DFT results

With DFT-HSE06, we obtain for Ni2CuAl4 (No. 160) (remark: doubtful: it includes the strain energy of another functional's geometry) a formation energy per atom of -0.2 eV atom⁻¹.